First-principles data

Q: What does BEEF-vdW give for Na2MoOF5 (space group I4mm) (remark: another spin order may be lower)?
A: The net magnetic moment is 1.00 μB per formula unit.

Q: What does HSEsol give for cubic CrPdFe4 (space group F-43m)?
A: The total spin moment per formula unit is 16.28 μB.